formula & space group & method & result & experiment \\
\hline
RhZn$_{4}$ & I4/m & r2SCAN meta-GGA & shear modulus 44.2 GPa; modulus of elasticity in tension 120 GPa; negative ratio of transverse to axial strain 0.35; density ρ 8.89 g/cm^3; modulus of hydrostatic compression 133 GPa; universal anisotropy factor A$_{U}$ 2.5 & - \\
TiAl$_{2}$Ge & I4/mmm & r2SCAN meta-GGA & shear modulus 81.3 GPa; modulus of elasticity in tension 199 GPa; negative ratio of transverse to axial strain 0.22; density ρ 4.67 g/cm^3; modulus of hydrostatic compression 118 GPa; universal anisotropy factor A$_{U}$ 0.39 & - \\
Nd$_{2}$Zn$_{6}$Ge$_{3}$ & P$\bar{6}$2m & r2SCAN meta-GGA & shear modulus 58.0 GPa; modulus of elasticity in tension 142 GPa; negative ratio of transverse to axial strain 0.22; density ρ 7.32 g/cm^3; modulus of hydrostatic compression 85.9 GPa; universal anisotropy factor A$_{U}$ 0.00 & - \\
CaAl2S4 & Pnma & r2SCAN meta-GGA & shear modulus 29.2 GPa; modulus of elasticity in tension 75.7 GPa; negative ratio of transverse to axial strain 0.30; density ρ 2.45 g/cm^3; modulus of hydrostatic compression 60.7 GPa; universal anisotropy factor A$_{U}$ 0.30 & - \\
Bi$_{2}$O$_{2}$(TeO$_{3}$) & Cm & r2SCAN meta-GGA & shear modulus 31 GPa; modulus of elasticity in tension 78 GPa & - \\
BaGdPd$_{2}$P$_{2}$ & P6$_{3}$/mmc & r2SCAN meta-GGA & shear modulus 39.2 GPa; modulus of elasticity in tension 103 GPa & - \\
Mn8FeGe7N16 & P-4 & r2SCAN meta-GGA & shear modulus 71 GPa; modulus of elasticity in tension 187 GPa & - \\
CaPtCuSi$_{2}$ & I$\bar{4}$m2 & r2SCAN meta-GGA & shear modulus 53.9 GPa; modulus of elasticity in tension 140 GPa; negative ratio of transverse to axial strain 0.30; density ρ 7.04 g/cm^3; modulus of hydrostatic compression 118 GPa; universal anisotropy factor A$_{U}$ 0.38 & - \\
Ti$_{8}$Nb & P6/mmm & r2SCAN+rVV10 & shear modulus 49 GPa; modulus of elasticity in tension 128 GPa & - \\
C$_{12}$H$_{24}$Br$_{2}$N$_{6}$S$_{3}$Zn & R3 & r2SCAN+rVV10 & shear modulus 7.1 GPa; modulus of elasticity in tension 18.5 GPa; negative ratio of transverse to axial strain 0.30; density ρ 1.85 g/cm^3; modulus of hydrostatic compression 15.0 GPa; universal anisotropy factor A$_{U}$ 0.34 & - \\
Sr$_{2}$Ga & Pnma & r2SCAN+rVV10 & shear modulus 13 GPa; modulus of elasticity in tension 32 GPa & - \\
Ba2Rh2Sb & C2/c & r2SCAN+rVV10 & shear modulus 23.1 GPa; modulus of elasticity in tension 61.8 GPa; negative ratio of transverse to axial strain 0.34; density ρ 7.71 g/cm^3; modulus of hydrostatic compression 63.6 GPa; universal anisotropy factor A$_{U}$ 0.21 & - \\
BaCa$_{2}$RuO$_{5}$ & Immm & r2SCAN meta-GGA & shear modulus 69.9 GPa; modulus of elasticity in tension 178 GPa; negative ratio of transverse to axial strain 0.28; density ρ 5.29 g/cm^3; modulus of hydrostatic compression 131 GPa; universal anisotropy factor A$_{U}$ 0.71 & - \\
PdPtGe$_{2}$ & P2$_{1}$/m & r2SCAN meta-GGA & shear modulus 59.8 GPa; modulus of elasticity in tension 158 GPa; negative ratio of transverse to axial strain 0.32; density ρ 11.4 g/cm^3; modulus of hydrostatic compression 145 GPa; universal anisotropy factor A$_{U}$ 0.40 & - \\
Pb$_{2}$OF$_{2}$ & P4$_{2}$/nmc & r2SCAN meta-GGA & shear modulus 18.3 GPa; modulus of elasticity in tension 46.5 GPa; negative ratio of transverse to axial strain 0.27; density ρ 8.08 g/cm^3; modulus of hydrostatic compression 33.1 GPa; universal anisotropy factor A$_{U}$ 0.48 & density 8.16 g/cm³ (single crystal, measured density) \\
La$_{4}$SbP$_{2}$Se & P2/m & r2SCAN+rVV10 & shear modulus 42.0 GPa; modulus of elasticity in tension 105 GPa; negative ratio of transverse to axial strain 0.26; density ρ 5.76 g/cm^3; modulus of hydrostatic compression 71.8 GPa; universal anisotropy factor A$_{U}$ 1.1 & - \\
IrSF & R3m & r2SCAN+rVV10 & shear modulus 31.4 GPa; modulus of elasticity in tension 80.4 GPa; negative ratio of transverse to axial strain 0.28; density ρ 8.55 g/cm^3; modulus of hydrostatic compression 43.5 GPa; universal anisotropy factor A$_{U}$ 5.1 & - \\
CaMgAgIn & F$\bar{4}$3m & r2SCAN meta-GGA & shear modulus 16.5 GPa; modulus of elasticity in tension 44.3 GPa; negative ratio of transverse to axial strain 0.35; density ρ 5.16 g/cm^3; modulus of hydrostatic compression 47.8 GPa; universal anisotropy factor A$_{U}$ 1.5 & - \\
C$_{10}$H$_{13}$ClO$_{2}$ & P2$_{1}$ & r2SCAN+rVV10 & shear modulus 4.5 GPa; modulus of elasticity in tension 12.0 GPa; negative ratio of transverse to axial strain 0.34; density ρ 1.43 g/cm^3; modulus of hydrostatic compression 12.2 GPa; universal anisotropy factor A$_{U}$ 2.4 & - \\
Ti$_{4}$C$_{2}$SbS & P$\bar{6}$m2 & r2SCAN meta-GGA & shear modulus 93.3 GPa; modulus of elasticity in tension 235 GPa; negative ratio of transverse to axial strain 0.26; density ρ 5.60 g/cm^3; modulus of hydrostatic compression 163 GPa; universal anisotropy factor A$_{U}$ 0.25 & - \\
Mn$_{2}$Fe$_{3}$Zn & P4/mmm & r2SCAN meta-GGA & shear modulus 56 GPa; modulus of elasticity in tension 144 GPa & - \\
TiRhSi$_{2}$ & Pnma & r2SCAN meta-GGA & shear modulus 102 GPa; modulus of elasticity in tension 254 GPa; negative ratio of transverse to axial strain 0.25; density ρ 6.12 g/cm^3; modulus of hydrostatic compression 171 GPa; universal anisotropy factor A$_{U}$ 0.07 & - \\
Y2AuO2 & I4/mmm & r2SCAN meta-GGA & shear modulus 36.0 GPa; modulus of elasticity in tension 95.7 GPa; negative ratio of transverse to axial strain 0.33; density ρ 7.60 g/cm^3; modulus of hydrostatic compression 92.2 GPa; universal anisotropy factor A$_{U}$ 2.4 & - \\
AgAl$_{3}$As$_{2}$Te$_{2}$ & P$\bar{4}$m2 & r2SCAN+rVV10 & shear modulus 24.9 GPa; modulus of elasticity in tension 65.8 GPa; negative ratio of transverse to axial strain 0.32; density ρ 4.69 g/cm^3; modulus of hydrostatic compression 62.0 GPa; universal anisotropy factor A$_{U}$ 0.43 & - \\